Simulation summary

Crystal, Space group, System, Theory, Remark, Solution energy referenced to the solute chemical potential at saturation [eV], ΔV [Å³ per solute atom]
MnP-type GeNi, -, dilute Rh dopant, r²SCAN, it replaces Ni, 0.00, 3.8
GaN₂Ti₃, P6₃/mmc, dilute Bi dopant, r²SCAN, it replaces Ga, 0.56, 6.0
Ni₂P₂Sr, I4/mmm, dilute Si dopant, r²SCAN, it replaces P, 1.22, 1.5
AlTi₃, Pmmn, dilute Si dopant, r²SCAN, it replaces Al, 0.32, -5.7
C54 Ge₂Ti, Fddd, dilute Al dopant, r²SCAN, it replaces Ge, 0.08, 0.8
Cr₂Ta, P6₃/mmc, dilute Ga dopant, r²SCAN, it replaces Cr, 0.01, 1.2
CeZn₃, Pnma, dilute Al dopant, r²SCAN, it replaces Zn, -0.05, 3.3
Ti2In5, P4/mbm, dilute Si solute, r²SCAN, it replaces In, 0.92, -11.4